Computed values

Q: What does DFT-HSE06 give for F incorporated on the O sublattice next to Sc incorporated on the Zr sublattice in monoclinic zirconium oxide (P2₁/c, No. 14)?
A: The total spin moment for q = +1 is 1 μB and the total spin moment for q = 0 is 0 μB.

Q: What does DFT-HSE06 give for Zr incorporated on the Si sublattice next to an interstitial Na atom in quartz (silicon dioxide) (P3₂21, No. 154)?
A: The total spin moment for q = +1 is 0 μB.

Q: What does DFT-HSE06 give for Si on Al's site next to Zn on Al's site in α-Al2O3 (R-3c)?
A: The total spin moment for q = +2 is 2 μB, the total spin moment for q = +1 is 1 μB, the total spin moment for q = 0 is 0 μB and the total spin moment for q = -2 is 0 μB.

Task: estimate the DFT-HSE06 result for C incorporated on the As sublattice next to a vacant As site in c-boron monoarsenide (remark: C_As–v_As(0) can rearrange into a lower defect).
Answer: total spin moment for q = 0 0 μB

Task: estimate the DFT-HSE06 result for Ga incorporated on the Ti sublattice next to Nb incorporated on the Ti sublattice in rutile titania (P4₂/mnm, No. 136) (remark: sensitive to the host's soft mode).
Answer: total spin moment for q = +1 1 μB, total spin moment for q = 0 0 μB and total spin moment for q = -1 1 μB

Task: estimate the DFT-HSE06 result for In incorporated on the Ga sublattice next to Si incorporated on the As sublattice in GaAs (gallium(III) arsenide) (remark: In_Ga–Si_As(0) may not be converged).
Answer: total spin moment for q = 0 1 μB

Task: estimate the DFT-HSE06 result for substitutional As next to interstitial Si in Si (elemental silicon) (remark: As_Si–Si_i(0) has rearranged away from the named sites).
Answer: total spin moment for q = 0 1 μB

Q: What does DFT-HSE06 give for Ti on Ga's site next to interstitial H in beta-Ga2O3 (C2/m)?
A: The total spin moment for q = +2 is 0 μB and the total spin moment for q = +1 is 1 μB.

Task: estimate the DFT-HSE06 result for Ca on Ga's site next to interstitial Ga in wurtzite GaN (P63mc).
Answer: total spin moment for q = +2 0 μB and total spin moment for q = 0 0 μB

Q: What does DFT-HSE06 give for Lu incorporated on the Hf sublattice next to an interstitial F atom in monoclinic hafnium dioxide (P2₁/c, No. 14) (remark: Lu_Hf–F_i can rearrange into a lower defect)?
A: The total spin moment for q = -2 is 0 μB.

Task: estimate the DFT-HSE06 result for Y incorporated on the La sublattice next to Zr incorporated on the La sublattice in hexagonal lanthanum(III) oxide.
Answer: total spin moment for q = +1 0 μB and total spin moment for q = -1 0 μB

Q: What does DFT-HSE06 give for an indium–oxygen divacancy in InGaZnO₄ (indium gallium zinc oxide) (P2/m, No. 10) (chemically ordered alloy)?
A: The total spin moment for q = 0 is 1 μB and the total spin moment for q = -1 is 0 μB.